Computed values

Q: What does DFT (r2SCAN) give for Bi1 K1 O6 Ti2 [Pmm2]?
A: The conventional cell volume is 130.8 Å³, the number of formula units Z is 1 and the volume per atom is 13.08 Å³.

Q: What does AM05 give for S2 Sn1 Zn1 [P-3m1]?
A: The conventional cell volume (4 atoms) is 79.07 Å³.

Task: estimate the CHGNet 0.3.0 (machine-learned potential) result for La1 Mn2 Si2 [I4/mmm].
Answer: volume of the unit cell 170.1 Å³ and number of atoms in the cell 10

Q: What does r2SCAN+rVV10 give for Bi2Te7Cl8 [P-1]?
A: The volume of the conventional unit cell is 1037 Å³, the number of formula units Z is 2 and the volume per atom is 30.50 Å³.

Q: What does DFT-LDA give for PbSnSe2 [P4/mmm]?
A: The unit cell volume (4 atoms) is 105.6 Å³.

Task: estimate the HSEsol result for In32Sn7TeS32 [P1].
Answer: cell volume V (72 atoms) 1904 Å³

Q: What does DFT (r2SCAN) give for As4 Nb1 Se4 Ta3 [C2]?
A: The volume of the unit cell is 454.9 Å³ and the number of formula units Z is 2.

Q: What does SevenNet-l3i5 (machine-learned potential) give for Al2 As4 Ga3 Sb1 [R3m]?
A: The conventional cell volume (hexagonal axes) is 745.5 Å³ and the number of formula units Z is 3.

Task: estimate the DFT (PBEsol) result for calcite-type InBO3 [R-3c].
Answer: unit-cell volume (hexagonal axes) 315.5 Å³ and number of atoms in the cell 30

Task: estimate the DFT (r2SCAN) result for epsilon-Cu3Sb [Pmmn].
Answer: unit-cell volume (8 atoms) 117.0 Å³

Q: What does DFT (r2SCAN) give for Ga3AsSb2 [Cmc21]?
A: The unit-cell volume (24 atoms) is 640.7 Å³.

Q: What does r2SCAN+D3(BJ) give for Al1 Se2 Ta2 [R-3m]?
A: The cell volume (hexagonal axes) is 293.4 Å³ and the number of formula units Z is 3.